Calculated properties

[r²SCAN] ScRhAl2 [Cmcm]: reflectivity at 450 nm = 47 %, reflectivity at 550 nm = 50 %, reflectivity at 633 nm = 57 %, reflectivity at 650 nm = 58 %